DFT results

| Compound | Space group | Theory | Result |
|---|---|---|---|
| Ag₂Li | #164 | PET-OMAD-S (machine-learned potential) | cell volume (3 atoms) 48.02 Å³ |
| Ti | #191 | MEAM (force field) | unit cell volume 53.24 Å³; number of atoms in the cell 3 |
| Ge2BiGaTe5 | P3m1 | rev-vdW-DF2 | unit cell volume 260.8 Å³; number of atoms in the cell 9; volume per atom 28.98 Å³ |
| AlSnO₄B | #62 | r2SCAN | unit cell volume (28 atoms) 318.6 Å³ |
| HfSc₂N | #166 | r2SCAN | unit cell volume (hexagonal axes) 209.8 Å³; number of atoms in the cell 12 |
| In₂Pd₃PCl | #160 | SevenNet-l3i5 (machine-learned potential) | cell volume (hexagonal axes) 406.4 Å³; number of atoms in the cell 21 |
| YSc₂N₃ | #71 | r2SCAN | unit cell volume 150.8 Å³; number of atoms in the cell 12 |
| Ti11Co4Ga9 | Cmmm | r2SCAN | cell volume V 706.1 Å³; number of formula units Z 2 |
| Sn₃Ge₈C | #156 | MACE-MPA-0 (machine-learned potential) | volume of the unit cell 293.3 Å³; number of atoms in the cell 12; volume per atom 24.44 Å³ |
| FeNi | #166 | PBE | volume of the conventional unit cell (hexagonal axes, 6 atoms) 67.91 Å³ |
| GaMg₃ | #221 | r2SCAN | unit-cell volume (4 atoms) 80.31 Å³ |
| InScSi₂O₇ | #15 | PBE | cell volume 534.2 Å³; number of formula units Z 4 |